DFT-r2SCAN gives SiSn in P63mc, hexagonal a volume of the unit cell of 108.8 Å³, a number of formula units Z of 2 and a volume per atom of 27.21 Å³.
DFT-PBEsol gives MnFePdNi5 in P4/mmm a volume of the unit cell of 91.10 Å³ and a number of formula units Z of 1.
DFT-r2SCAN predicts that YMgB6 in Cmmm, orthorhombic has a volume of the unit cell (32 atoms) of 332.5 Å³.
rVV10 predicts that NbBTe in R-3m, rhombohedral has a volume of the unit cell (hexagonal axes) of 314.0 Å³ and a number of formula units Z of 6.
r2SCAN+rVV10 predicts that NaZn2GaSe4 in R-3m has a volume of the unit cell (hexagonal axes, Z = 3) of 525.4 Å³ and a volume per atom of 21.89 Å³.
DFT-PBEsol gives AgInTeSe in Pc, monoclinic a volume of the unit cell of 481.2 Å³ and a number of formula units Z of 4.
vdW-DF-cx gives rock salt europium(II) oxide a volume of the unit cell (8 atoms) of 123.8 Å³.
r2SCAN+rVV10 gives AuInSb2 in P2/m, monoclinic a volume of the unit cell of 103.9 Å³ and a number of atoms in the cell of 4.